Calculated properties

Cu₄Fe₃Ni in P4̄m2, #115 by SevenNet-l3i5 (machine-learned potential) (remark: without LO-TO splitting) => highest optical phonon frequency at Γ 236 1/cm
Pb₂UTeO₈ in P2₁/c, #14 by r²SCAN => upper limit of the phonon spectrum 832 1/cm, highest long-wavelength LO phonon frequency ωLO 825 1/cm, mean vibrational frequency 312 1/cm, Debye temp. (from avg. phonon frequency) 598 K, largest phonon band gap 37 1/cm, zero-point vibrational energy (ZPVE) 58.0 meV atom⁻¹